DFT results

orthorhombic Ba₂Pt₃ (Cmce) / the Boltzmann equation for a metal (r²SCAN, scaled by Ziman's formula, with PBEsol's spin-orbit correction) / Ziman resistivity ρe-ph at T = 77 K (r²SCAN plus SOC correction, if any) 8.99 μΩ-cm
cubic Sc₄SnSb₃ (Pm3̄m), spin-orbit: if heavy / the Boltzmann equation for a metal (r²SCAN, scaled by Ziman's formula, with PBEsol's spin-orbit correction) / Ziman resistivity ρe-ph at T = 77 K (r²SCAN plus SOC correction, if any) 3.47 μΩ-cm
trigonal Sc₃MgIr₂ (P3̄m1), spin-orbit: if heavy / the Boltzmann equation for a metal (r²SCAN, scaled by Ziman's formula, with PBEsol's spin-orbit correction) / Ziman resistivity ρe-ph at T = 77 K (r²SCAN plus SOC correction, if any) 2.38 μΩ-cm
Sc3Te2Se2 (C2/m), spin-orbit: if heavy / the Boltzmann equation for a metal (r²SCAN, scaled by Ziman's formula, with PBEsol's spin-orbit correction) / Ziman resistivity ρe-ph at T = 77 K (r²SCAN plus SOC correction, if any) 11.33 μΩ-cm